crystal, symmetry, functional, remark, result
monoclinic BaSe2, "C2/c, #15", HSE06 with spin–orbit coupling, -, "Seebeck coefficient along the most conductive principal axis at 900 K without doping -813 μV K⁻¹; thermopower S at 900 K (undoped, direction of second-highest electrical conductivity) -653 μV K⁻¹"
SrAs, P-62m, r²SCAN with spin–orbit coupling, "The undoped crystal's own electrons and holes change the coefficient by 10 μV/K or more up to 10¹⁸ per cm³ at 300 K, up to 10¹⁹ at 600 K and up to 10²⁰ at 900 K, and the second set's often at heavier doping and lower temperature too. Those values, of which some even have their sign reversed, hang on the gap, and on giving electrons and holes the same relaxation time. r2SCAN usually makes a gap too narrow. HSE06 gives these bands a gap of 0.55 eV", Seebeck coefficient along a at zero doping and T = 300 K 165 μV K⁻¹; Seebeck coefficient along a at zero doping and T = 600 K 155 μV K⁻¹; Seebeck coefficient along a at zero doping and T = 900 K 174 μV K⁻¹; undoped c-axis Seebeck coefficient at 300 K -409 μV K⁻¹; undoped c-axis Seebeck coefficient at 600 K -291 μV K⁻¹; undoped c-axis Seebeck coefficient at 900 K -258 μV K⁻¹
orthorhombic BiSbS3, "Pnma, #62", r²SCAN with spin–orbit coupling, "The undoped crystal's own electrons and holes change the coefficient by 10 μV/K or more up to 10¹⁸ per cm³ at 900 K, and the second set's often at heavier doping and lower temperature too. Those values hang on the gap, and on giving electrons and holes the same relaxation time. r2SCAN usually makes a gap too narrow. HSE06 gives these bands a gap of 1.39 eV", "S (undoped, 600 K) -515 μV K⁻¹; S (undoped, 900 K) -341 μV K⁻¹"
orthorhombic K2SrCdSb2, "Pmc21, #26", r²SCAN with spin–orbit coupling, "The undoped crystal's own electrons and holes change the coefficient by 10 μV/K or more up to 10¹⁸ per cm³ at 600 K and up to 10¹⁹ at 900 K, and the second set's often at heavier doping and lower temperature too. Those values hang on the gap, and on giving electrons and holes the same relaxation time. r2SCAN usually makes a gap too narrow. HSE06 gives these bands a gap of 0.73 eV", undoped c-axis Seebeck coefficient at 300 K -219 μV K⁻¹; undoped c-axis Seebeck coefficient at 600 K -158 μV K⁻¹; undoped c-axis Seebeck coefficient at 900 K -112 μV K⁻¹
trigonal ordered AgIn0.5Ga0.5O2, "P-3m1, #164", r²SCAN with spin–orbit coupling, "The undoped crystal's own electrons and holes change the coefficient by 10 μV/K or more up to 10¹⁸ per cm³ at 600 K and up to 10¹⁹ at 900 K, and the second set's often at heavier doping and lower temperature too. Those values, of which some even have their sign reversed, hang on the gap, and on giving electrons and holes the same relaxation time. r2SCAN usually makes a gap too narrow. HSE06 gives these bands a gap of 1.74 eV", "S (undoped, 600 K) -423 μV K⁻¹; S (undoped, 900 K) -266 μV K⁻¹"
Ag2MgSnS4, P-42m, r²SCAN with spin–orbit coupling, "The undoped crystal's own electrons and holes change the coefficient by 10 μV/K or more up to 10¹⁹ per cm³ at 900 K, and the second set's often at heavier doping and lower temperature too. Those values hang on the gap, and on giving electrons and holes the same relaxation time. r2SCAN usually makes a gap too narrow. HSE06 gives these bands a gap of 1.58 eV", Seebeck coefficient along a at zero doping and T = 600 K -581 μV K⁻¹; Seebeck coefficient along a at zero doping and T = 900 K -395 μV K⁻¹; undoped c-axis Seebeck coefficient at 600 K -582 μV K⁻¹; undoped c-axis Seebeck coefficient at 900 K -441 μV K⁻¹
trigonal ordered Mg0.125Zn0.875O, "P3m1, #156", r²SCAN with spin–orbit coupling, -, "S (undoped, 900 K) -689 μV K⁻¹"
monoclinic Ag2In2GeSe6, "Cc, #9", r²SCAN with spin–orbit coupling, "The undoped crystal's own electrons and holes change the coefficient by 10 μV/K or more up to 10¹⁹ per cm³ at 900 K, and the second set's often at heavier doping and lower temperature too. Those values, of which some even have their sign reversed, hang on the gap, and on giving electrons and holes the same relaxation time. r2SCAN usually makes a gap too narrow. HSE06 gives these bands a gap of 1.34 eV", "S (undoped, 600 K) -558 μV K⁻¹; S (undoped, 900 K) -399 μV K⁻¹"
rhombohedral CdIn4As4S, "R3m, #160", HSE06 with spin–orbit coupling, -, Seebeck coefficient along a at zero doping and T = 300 K -371 μV K⁻¹; Seebeck coefficient along a at zero doping and T = 600 K -235 μV K⁻¹; Seebeck coefficient along a at zero doping and T = 900 K -175 μV K⁻¹; undoped c-axis Seebeck coefficient at 300 K -706 μV K⁻¹; undoped c-axis Seebeck coefficient at 600 K -392 μV K⁻¹; undoped c-axis Seebeck coefficient at 900 K -291 μV K⁻¹
monoclinic BaPd(PO4)2, "C2/m, #12", r²SCAN with spin–orbit coupling, "The undoped crystal's own electrons and holes change the coefficient by 10 μV/K or more up to 10¹⁸ per cm³ at 900 K, and the second set's often at heavier doping and lower temperature too. Those values hang on the gap, and on giving electrons and holes the same relaxation time. r2SCAN usually makes a gap too narrow. HSE06 gives these bands a gap of 2.62 eV", "Seebeck coefficient along the most conductive principal axis at 600 K without doping -472 μV K⁻¹; Seebeck coefficient along the most conductive principal axis at 900 K without doping -321 μV K⁻¹; thermopower S at 600 K (undoped, direction of second-highest electrical conductivity) 395 μV K⁻¹; thermopower S at 900 K (undoped, direction of second-highest electrical conductivity) 437 μV K⁻¹; undoped Seebeck coefficient along the third-best conducting direction at 600 K -756 μV K⁻¹; undoped Seebeck coefficient along the third-best conducting direction at 900 K -454 μV K⁻¹"
ST12 Ge, -, HSE06 with spin–orbit coupling, -, Seebeck coefficient along a at zero doping and T = 600 K -269 μV K⁻¹; Seebeck coefficient along a at zero doping and T = 900 K -217 μV K⁻¹; undoped c-axis Seebeck coefficient at 600 K -453 μV K⁻¹; undoped c-axis Seebeck coefficient at 900 K -266 μV K⁻¹
cubic K4CaU3O12, "Im-3m, #229", r²SCAN with spin–orbit coupling, -, "S (undoped, 900 K) 990 μV K⁻¹"